Ba₂AgO₂F [R3̄m, no. 166] | r2SCAN | electron density-of-states effective mass 1.8 m_e | conduction band effective density of states N_c at 300 K 6.1e+19 per cm³ | CB1–CB2 separation 1.64 eV | hole effective mass m_p* 6.9 m_e | hole DOS mass m_dh 18 m_e | effective density of states in the valence band at 300 K 2e+21 per cm³
Cs2PdBrCl3 [Amm2] | r2SCAN+rVV10 | electron density-of-states effective mass 2.7 m_e | conduction band effective density of states N_c at 300 K 1.1e+20 per cm³ | CB1–CB2 separation 3.52 eV | hole effective mass m_p* 10 m_e | hole DOS mass m_dh 7.4 m_e | effective density of states in the valence band at 300 K 5e+20 per cm³
V₃O₄F₂ [Pmn2₁, no. 31] | r2SCAN+U | electron density-of-states effective mass 5.5 m_e | conduction band effective density of states N_c at 300 K 3.2e+20 per cm³ | energy distance to the next-lowest conduction band with the same spin orientation 0.00 eV | energy offset to the CBM of the other spin channel 1.26 eV | hole effective mass m_p* 4.0 m_e | hole DOS mass m_dh 3.2 m_e
TmHBrCl [P6₃mc, no. 186] | r2SCAN+rVV10 | electron density-of-states effective mass 4.2 m_e | conduction band effective density of states N_c at 300 K 2.1e+20 per cm³ | CB1–CB2 separation 0.00 eV | hole effective mass m_p* 1.5 m_e | hole DOS mass m_dh 2.6 m_e | effective density of states in the valence band at 300 K 1e+20 per cm³
InGaIrO₆ [P3̄1c, no. 163] | r2SCAN | electron density-of-states effective mass 8.2 m_e | conduction band effective density of states N_c at 300 K 5.9e+20 per cm³ | energy distance to the next-lowest conduction band with the same spin orientation 0.00 eV | hole effective mass m_p* 2.6 m_e | hole DOS mass m_dh 3.9 m_e | effective density of states in the valence band at 300 K 1.9e+20 per cm³
RaFeCl₄ [I4₁22, no. 98] | r2SCAN+U+rVV10 | electron density-of-states effective mass 13 m_e | conduction band effective density of states N_c at 300 K 1.2e+21 per cm³ | energy distance to the next-lowest conduction band with the same spin orientation 0.28 eV | hole effective mass m_p* 21 m_e | hole DOS mass m_dh 13 m_e | effective density of states in the valence band at 300 K 1.2e+21 per cm³
K₃CoO₃ [P6₃/m, no. 176] | r2SCAN+U | electron density-of-states effective mass 22 m_e | conduction band effective density of states N_c at 300 K 2.7e+21 per cm³ | energy distance to the next-lowest conduction band with the same spin orientation 0.00 eV | energy offset to the CBM of the other spin channel 0.10 eV | hole effective mass m_p* 19 m_e | hole DOS mass m_dh 19 m_e
C₆H₄BrNO₂ [P2₁/c, no. 14] | r2SCAN+rVV10 | electron density-of-states effective mass 8.7 m_e | conduction band effective density of states N_c at 300 K 6.4e+20 per cm³ | CB1–CB2 separation 0.00 eV | hole effective mass m_p* 3.2 m_e | hole DOS mass m_dh 3.0 m_e | effective density of states in the valence band at 300 K 1.3e+20 per cm³